DFT results

GGA-PBEsol run on Pd1 Zn4 (Immm), with the lattice vectors of PdCu4 finished: Debye temperature (elastic) = 351.1 K
r2SCAN meta-GGA run on Ba4 F1 Sn2 (I4/mmm) finished: resistivity × MFP, worst axis = 63.0 ×10⁻¹⁶ Ω m²
r2SCAN meta-GGA run on Ni3 Si2 Zn1 (P6/mmm) finished: formation energy per atom = -0.4 eV per atom
DFT-LDA run on Ni2AuAl5 (P2) finished: calculated band-gap energy = 0.0 eV